With r2SCAN+rVV10, we obtain for orthorhombic tantalum ditelluride in Fmm2 a net magnetization of 0.0 Bohr magnetons per atom.